DFT results

formula  space group  system  theory  volume [Å³/atom]
Ni2Co3O8  #166  -  r²SCAN+U  10.4
C3H4O2Se  #2  -  r²SCAN+rVV10  11.9
Nb5N7  #12  -  DFT (r2SCAN)  11.6
La3Bi5Se12  #8  -  r²SCAN+rVV10  30.7
Tl2Sb2S  #157  -  r²SCAN+rVV10  31.7
Zn2STe  R3m  +0.75% biaxial strain in the (0001) plane  PBE+D3(BJ)  23.8
ZnBeGe2N4  I-42m  -  DFT (r2SCAN)  10.2
Cs2AgPdCl5  #123  -  DFT (r2SCAN)  30.0